Calculated properties

We ran r2SCAN with HSE06 band edges on Mg-site Al in ordered Mg0.75Hg0.25S (#31) (at (0, 0.17, 0), Wyckoff 2a) (remark: further charges may be stable) and found that its zero-phonon line energy E_ZPL for capture of a hole by the defect with charge 0 is 2.77 eV, its relaxation energy for hole capture in charge state 0 is 0.84 eV, its avg. phonon energy (h⁺ capture at q = 0) is 28 meV, its HR factor S, lower limit (h⁺ capture, charge state 0) is 29.6, its ΔE_b (classical, nonradiative hole capture, q = 0) is 1.11 eV and its emission peak energy for radiative hole capture in charge state 0 is 1.93 eV.
We ran r2SCAN with HSE06 band edges on P-site O in ordered In0.25Al0.75P (#215) (remark: further charges may be stable) and found that its zero-phonon line energy E_ZPL for capture of a hole by the defect with charge -1 is 1.40 eV, its relaxation energy for hole capture in charge state -1 is 0.59 eV, its avg. phonon energy (h⁺ capture at q = -1) is 28 meV, its HR factor S, lower limit (h⁺ capture, charge state -1) is 20.9, its ΔE_b (classical, nonradiative hole capture, q = -1) is 0.27 eV and its emission peak energy for radiative hole capture in charge state -1 is 0.81 eV.
We ran r2SCAN with HSE06 band edges on F on O's site in Y4Ti3GeO14 (R-3m) (site 18h at 0.14 0.86 0.69) (remark: further charges may be stable) and found that its zero-phonon line energy E_ZPL for capture of a hole by the defect with charge 0 is 3.77 eV, its relaxation energy for hole capture in charge state 0 is 0.98 eV, its avg. phonon energy (h⁺ capture at q = 0) is 71 meV, its HR factor S, lower limit (h⁺ capture, charge state 0) is 13.8, its ΔE_b (classical, nonradiative hole capture, q = 0) is 2.00 eV and its emission peak energy for radiative hole capture in charge state 0 is 2.80 eV.
When a Li-on-Zn antisite defect in wurtz-kesterite Li2ZnSnSe4 is calculated with r2SCAN with HSE06 band edges, the zero-phonon line (ZPL) for electron capture at q = 0 is 2.04 eV, the Franck-Condon shift d_FC for capture of an electron by a center of charge 0 is 0.37 eV, the mean energy of the phonons coupled to electron capture by a center of charge 0 is 29 meV, the lower-bound estimate of the Huang–Rhys parameter S for electron trapping in charge state 0 is 12.9, the classical electron capture barrier ΔE_b (initial charge 0) is 1.86 eV and the PL band maximum ħω_max for radiative capture of a CBM electron in charge state 0 is 1.67 eV.
We ran r2SCAN with HSE06 band edges on Ni-site Co in 2H-barium nickelate (#194) and found that its zero-phonon line (ZPL) for electron capture at q = +1 is 1.93 eV, its Franck-Condon shift d_FC for capture of an electron by a center of charge +1 is 0.51 eV, its mean energy of the phonons coupled to electron capture by a center of charge +1 is 50 meV, its lower-bound estimate of the Huang–Rhys parameter S for electron trapping in charge state +1 is 10.2, its classical electron capture barrier ΔE_b (initial charge +1) is 0.98 eV and its PL band maximum ħω_max for radiative capture of a CBM electron in charge state +1 is 1.42 eV.
When O-site F in Rb2WO4 (rubidium tungstate) (#12) (4i site at (0.41, 0, 0.65)) is calculated with r2SCAN with HSE06 band edges, the zero-phonon line energy E_ZPL for capture of a hole by the defect with charge 0 is 3.93 eV, the relaxation energy for hole capture in charge state 0 is 1.66 eV, the avg. phonon energy (h⁺ capture at q = 0) is 46 meV, the HR factor S, lower limit (h⁺ capture, charge state 0) is 36.1 and the emission peak energy for radiative hole capture in charge state 0 is 2.27 eV.
We ran r2SCAN with HSE06 band edges on Ga-site Mg in CaGa2O4 (calcium gallate) (#33) (at (0.15, 0.24, 0.35), Wyckoff 4a) and found that its zero-phonon line (ZPL) for electron capture at q = 0 is 3.51 eV, its Franck-Condon shift d_FC for capture of an electron by a center of charge 0 is 1.68 eV, its mean energy of the phonons coupled to electron capture by a center of charge 0 is 48 meV, its lower-bound estimate of the Huang–Rhys parameter S for electron trapping in charge state 0 is 35.1, its classical electron capture barrier ΔE_b (initial charge 0) is 0.50 eV and its PL band maximum ħω_max for radiative capture of a CBM electron in charge state 0 is 1.83 eV.
We ran r2SCAN with HSE06 band edges on O-site N in ordered Ba0.8Sr0.2O (#87) (on the 2b lattice site at 0, 0, 0.5) and found that its zero-phonon line energy E_ZPL for capture of a hole by the defect with charge -1 is 2.25 eV, its relaxation energy for hole capture in charge state -1 is 0.79 eV, its avg. phonon energy (h⁺ capture at q = -1) is 34 meV, its HR factor S, lower limit (h⁺ capture, charge state -1) is 22.9, its ΔE_b (classical, nonradiative hole capture, q = -1) is 0.68 eV and its emission peak energy for radiative hole capture in charge state -1 is 1.47 eV.
We ran r2SCAN with HSE06 band edges on Cu-site vanadium in Ag1 Cd1 Cu1 S4 Si1 (#82) and found that its zero-phonon line (ZPL) for electron capture at q = +2 is 1.46 eV, its Franck-Condon shift d_FC for capture of an electron by a center of charge +2 is 0.35 eV, its mean energy of the phonons coupled to electron capture by a center of charge +2 is 36 meV, its lower-bound estimate of the Huang–Rhys parameter S for electron trapping in charge state +2 is 9.5, its classical electron capture barrier ΔE_b (initial charge +2) is 0.90 eV and its PL band maximum ħω_max for radiative capture of a CBM electron in charge state +2 is 1.12 eV.
We ran r2SCAN with HSE06 band edges on O-site Cl in tetragonal scheelite bismuth vanadate and found that its zero-phonon line energy E_ZPL for capture of a hole by the defect with charge 0 is 2.23 eV, its relaxation energy for hole capture in charge state 0 is 0.80 eV, its avg. phonon energy (h⁺ capture at q = 0) is 71 meV, its HR factor S, lower limit (h⁺ capture, charge state 0) is 11.2, its ΔE_b (classical, nonradiative hole capture, q = 0) is 0.64 eV and its emission peak energy for radiative hole capture in charge state 0 is 1.43 eV.
When Mg-site Cu in Br4 Li2 Mg1 (#65) is calculated with r2SCAN with HSE06 band edges, the zero-phonon line (ZPL) for electron capture at q = 0 is 3.28 eV, the Franck-Condon shift d_FC for capture of an electron by a center of charge 0 is 0.71 eV, the mean energy of the phonons coupled to electron capture by a center of charge 0 is 27 meV, the lower-bound estimate of the Huang–Rhys parameter S for electron trapping in charge state 0 is 26.6, the classical electron capture barrier ΔE_b (initial charge 0) is 2.33 eV and the PL band maximum ħω_max for radiative capture of a CBM electron in charge state 0 is 2.57 eV.
When a Zr-on-Ba antisite defect in Ruddlesden–Popper Ba3Zr2O7 (Wyckoff 4e, x = 0, y = 0, z = 0.19) is calculated with r2SCAN with HSE06 band edges (remark: further charges may be stable), the zero-phonon line energy E_ZPL for capture of a hole by the defect with charge +1 is 4.10 eV, the relaxation energy for hole capture in charge state +1 is 1.22 eV, the avg. phonon energy (h⁺ capture at q = +1) is 50 meV, the HR factor S, lower limit (h⁺ capture, charge state +1) is 24.3, the ΔE_b (classical, nonradiative hole capture, q = +1) is 1.71 eV and the emission peak energy for radiative hole capture in charge state +1 is 2.88 eV.
When Zn-site Cu in 4H-zinc sulfide (Wyck. 2b, frac. coords. 1/3 2/3 0.25) is calculated with hybrid DFT (HSE06), the zero-phonon line (ZPL) for electron capture at q = 0 is 2.37 eV, the Franck-Condon shift d_FC for capture of an electron by a center of charge 0 is 0.27 eV, the mean energy of the phonons coupled to electron capture by a center of charge 0 is 32 meV, the lower-bound estimate of the Huang–Rhys parameter S for electron trapping in charge state 0 is 8.3, the classical electron capture barrier ΔE_b (initial charge 0) is 4.13 eV and the PL band maximum ħω_max for radiative capture of a CBM electron in charge state 0 is 2.10 eV.
When Al on Ge's site in Hf3GeO8 (P-43m) is calculated with r2SCAN with HSE06 band edges, the zero-phonon line (ZPL) for electron capture at q = 0 is 5.10 eV, the Franck-Condon shift d_FC for capture of an electron by a center of charge 0 is 1.16 eV, the mean energy of the phonons coupled to electron capture by a center of charge 0 is 50 meV, the lower-bound estimate of the Huang–Rhys parameter S for electron trapping in charge state 0 is 23.3, the classical electron capture barrier ΔE_b (initial charge 0) is 3.36 eV and the PL band maximum ħω_max for radiative capture of a CBM electron in charge state 0 is 3.94 eV.
When a vacant Sr site in O9 Si3 Sn1 Sr1 (#188) is calculated with r2SCAN with HSE06 band edges (remark: further charges may be stable), the zero-phonon line (ZPL) for electron capture at q = -1 is 3.65 eV, the Franck-Condon shift d_FC for capture of an electron by a center of charge -1 is 1.44 eV, the mean energy of the phonons coupled to electron capture by a center of charge -1 is 77 meV, the lower-bound estimate of the Huang–Rhys parameter S for electron trapping in charge state -1 is 18.6, the classical electron capture barrier ΔE_b (initial charge -1) is 0.85 eV and the PL band maximum ħω_max for radiative capture of a CBM electron in charge state -1 is 2.21 eV.
We ran r2SCAN with HSE06 band edges on Li-site Mn in tetragonal lithium metaborate (remark: further charges may be stable) and found that its zero-phonon line energy E_ZPL for capture of a hole by the defect with charge 0 is 6.81 eV, its relaxation energy for hole capture in charge state 0 is 1.07 eV, its avg. phonon energy (h⁺ capture at q = 0) is 106 meV, its HR factor S, lower limit (h⁺ capture, charge state 0) is 10.1, its ΔE_b (classical, nonradiative hole capture, q = 0) is 7.67 eV and its emission peak energy for radiative hole capture in charge state 0 is 5.73 eV.
We ran r2SCAN+rVV10 with HSE06 band edges on a F interstitial in KF·2H2O (#26) and found that its zero-phonon line (ZPL) for electron capture at q = 0 is 5.08 eV, its Franck-Condon shift d_FC for capture of an electron by a center of charge 0 is 2.98 eV, its PL band maximum ħω_max for radiative capture of a CBM electron in charge state 0 is 2.10 eV and its PL band width W(300 K) for electron capture by the 0 state is 1.32 eV.
When N-site C in gamma-silicon nitride is calculated with r2SCAN with HSE06 band edges, the zero-phonon line (ZPL) for electron capture at q = 0 is 2.90 eV, the Franck-Condon shift d_FC for capture of an electron by a center of charge 0 is 0.91 eV, the mean energy of the phonons coupled to electron capture by a center of charge 0 is 93 meV, the lower-bound estimate of the Huang–Rhys parameter S for electron trapping in charge state 0 is 9.9, the classical electron capture barrier ΔE_b (initial charge 0) is 1.08 eV and the PL band maximum ħω_max for radiative capture of a CBM electron in charge state 0 is 1.98 eV.
We ran r2SCAN with HSE06 band edges on O-site Cl in t-zirconia (remark: further charges may be stable) and found that its zero-phonon line energy E_ZPL for capture of a hole by the defect with charge 0 is 5.18 eV, its relaxation energy for hole capture in charge state 0 is 0.99 eV, its avg. phonon energy (h⁺ capture at q = 0) is 61 meV, its HR factor S, lower limit (h⁺ capture, charge state 0) is 16.4, its ΔE_b (classical, nonradiative hole capture, q = 0) is 4.41 eV and its emission peak energy for radiative hole capture in charge state 0 is 4.19 eV.
When Zr-site Ge in ordered Hf0.5Zr0.5O2 (#65) is calculated with DD-RSH-CAM, the zero-phonon line (ZPL) for electron capture at q = +1 is 4.82 eV, the Franck-Condon shift d_FC for capture of an electron by a center of charge +1 is 1.63 eV, the mean energy of the phonons coupled to electron capture by a center of charge +1 is 49 meV, the lower-bound estimate of the Huang–Rhys parameter S for electron trapping in charge state +1 is 33.0, the classical electron capture barrier ΔE_b (initial charge +1) is 1.55 eV and the PL band maximum ħω_max for radiative capture of a CBM electron in charge state +1 is 3.18 eV.
We ran r2SCAN with HSE06 band edges on a vacant O site in double perovskite calcium orthotellurate (Wyckoff 4e, x = 0.17, y = 0.18, z = 0.45) (remark: further charges may be stable) and found that its zero-phonon line (ZPL) for electron capture at q = +2 is 2.96 eV, its Franck-Condon shift d_FC for capture of an electron by a center of charge +2 is 2.16 eV, its mean energy of the phonons coupled to electron capture by a center of charge +2 is 45 meV, its lower-bound estimate of the Huang–Rhys parameter S for electron trapping in charge state +2 is 47.8 and its classical electron capture barrier ΔE_b (initial charge +2) is 0.07 eV.
When interstitial Zn in BaZn2(PO4)2 (P21/c) is calculated with r2SCAN with HSE06 band edges (remark: further charges may be stable), the zero-phonon line energy E_ZPL for capture of a hole by the defect with charge 0 is 3.32 eV, the relaxation energy for hole capture in charge state 0 is 1.58 eV, the avg. phonon energy (h⁺ capture at q = 0) is 41 meV, the HR factor S, lower limit (h⁺ capture, charge state 0) is 38.7, the ΔE_b (classical, nonradiative hole capture, q = 0) is 0.48 eV and the emission peak energy for radiative hole capture in charge state 0 is 1.74 eV.
We ran r2SCAN+rVV10 with HSE06 band edges on a vacant S site in Janus SnSeS (remark: further charges may be stable) and found that its zero-phonon line energy E_ZPL for capture of a hole by the defect with charge +1 is 0.82 eV, its relaxation energy for hole capture in charge state +1 is 0.52 eV, its avg. phonon energy (h⁺ capture at q = +1) is 19 meV, its HR factor S, lower limit (h⁺ capture, charge state +1) is 27.7 and its ΔE_b (classical, nonradiative hole capture, q = +1) is 0.04 eV.
When Te-site Sb in TeO3 (tellurium trioxide) (#167) is calculated with r2SCAN with HSE06 band edges (remark: further charges may be stable), the zero-phonon line (ZPL) for electron capture at q = 0 is 1.90 eV, the Franck-Condon shift d_FC for capture of an electron by a center of charge 0 is 1.03 eV, the mean energy of the phonons coupled to electron capture by a center of charge 0 is 55 meV, the lower-bound estimate of the Huang–Rhys parameter S for electron trapping in charge state 0 is 18.6, the classical electron capture barrier ΔE_b (initial charge 0) is 0.18 eV and the PL band maximum ħω_max for radiative capture of a CBM electron in charge state 0 is 0.87 eV.